We ran DFT (r2SCAN) on CaSrBa2 (Cmmm) and found that its magnetic moment is 0.0 μB per atom.

When BiY3Se (Pnma) is calculated with r2SCAN+rVV10, the magnetic moment is 0.0 μB per atom.

We ran DFT (r2SCAN) on Ca7Ge6 (Pnma) (remark: the magnetic order is undecided) and found that its magnetic moment is 0.0 μB per atom.

When Cu2Au9Fe (P4/mmm) (on the lattice of FePt9Cu2) is calculated with SOGGA, the magnetic moment is 0.2 μB per atom.